Task: estimate the rev-vdW-DF2 result for Te4TiZr (C2/m) (uniaxially strained by +1.2% along [100]).
Answer: computed band gap 0.00 eV

Task: estimate the vdW-DF-C09 result for lanthanum aluminum oxide (LaAlO3) (Imma) (in the unit cell of LaVO3).
Answer: computed band gap 3.74 eV
In the lab, unstrained LaAlO3 (amorphous) shows a band gap of 5.6 eV.

Q: What does GW (G₀W₀@r2SCAN) give for RbScO2 (P63/mmc) (at 1.5 GPa)?
A: The computed band gap is 5.59 eV.

Q: What does PBEsol+DMFT give for CoGeSi (F-43m)?
A: The computed band gap is 0.00 eV.

Task: estimate the r2SCANh+SOC result for CuP3Si2 (Imm2).
Answer: computed band gap 0.33 eV

Task: estimate the PBEsol+DMFT result for HfMoS3Te (P3m1) (-0.8% biaxial strain in the (0001) plane).
Answer: computed band gap 0.00 eV

Q: What does HSE06+D3(BJ) give for W3ZrS6Te2 (Imm2) (+1% uniaxial strain along [001])?
A: The computed band gap is 0.00 eV.

Q: What does HSE06 hybrid DFT give for AuH4K3 (Pmmn)?
A: The computed band gap is 3.01 eV.

Task: estimate the HSE06 hybrid DFT result for Y2NiTiO6 (P21/c).
Answer: computed band gap 4.43 eV

Task: estimate the HSE06 hybrid DFT result for indium tribromide (InBr3) (C2/m).
Answer: computed band gap 4.00 eV

Q: What does DD-RSH-CAM give for potassium bisulfide (KHS) (P21/m)?
A: The computed band gap is 6.04 eV.

Task: estimate the vdW-DF2 result for tellurantimony (antimony tritelluride) ([1-100], [11-20] shear strain component = +2.4%) (remark: doubtful: the gap is so narrow that the bands may be crossed or inverted).
Answer: computed band gap 0.11 eV
In the lab, unstrained Sb2Te3 (rhombohedral, R-3m) shows a band gap of 0.3 eV.

Task: estimate the HSE06 hybrid DFT result for Ga4SnSb2Se (I-4).
Answer: computed band gap 0.50 eV

Q: What does r2SCAN meta-GGA give for Ag2HfIn (Fm-3m)?
A: The computed band gap is 0.00 eV.

Task: estimate the HSE06 hybrid DFT result for AsSr (P-6m2).
Answer: computed band gap 0.52 eV

Q: What does HSE06 hybrid DFT give for B19 TiPt (Pmma) (+1.5% uniaxial strain along [001])?
A: The computed band gap is 0.00 eV.

Task: estimate the HISS result for InTe4Ti2 (P2/m) (in the unit cell of Zr2InTe4).
Answer: computed band gap 0.00 eV

Task: estimate the AM05 result for Ta2MnIn (P4/mmm).
Answer: computed band gap 0.00 eV

Q: What does r2SCAN+rVV10 give for Pb3SSe2 (Immm)?
A: The computed band gap is 0.56 eV.

Q: What does rVV10 give for neptunyl difluoride (NpO2F2) (R-3m) (uniaxial ε_[11-20] = +3%, ε⊥ = 0)?
A: The computed band gap is 0.28 eV.

Task: estimate the HSE06 hybrid DFT result for Ga2PoTe4 (I4/m).
Answer: computed band gap 1.74 eV

Q: What does HSE06 hybrid DFT give for Br5Fr2P (I4mm)?
A: The computed band gap is 3.14 eV.

Task: estimate the r2SCAN-L result for silver(I) metaphosphate (AgPO3) (C2/m) (in the unit cell of AgAsO3).
Answer: computed band gap 0.73 eV

Task: estimate the HSE06 hybrid DFT result for Br8MnPb3 (C222).
Answer: computed band gap 2.86 eV